First-principles data

When chalcopyrite CuBTe<sub>2</sub> is calculated with r²SCAN+rVV10 (remark: with spin-orbit coupling), the formation energy ΔE<sub>cp</sub> relative to the most competing phases is 146 meV atom⁻¹.
We ran r2SCAN on BeLiP in P6<sub>3</sub>/mmc and found that its magnetic moment is 0.0 μB per atom.
When Pd<sub>4</sub>Cr in I4/m is calculated with r2SCAN (remark: not the ground state), the DOS near E<sub>F</sub> (about ±0.2 eV) is 1.137 states/eV per atom, the spin polarisation near the Fermi level is 71.07 % and the largest single-site spin moment (m<sub>max</sub>) is 3.488 μ_B.
When Au<sub>3</sub>CuMg<sub>2</sub> in Cmmm is calculated with r2SCAN, the N(E<sub>F</sub>) including spin-orbit coupling is 0.27 per eV per atom.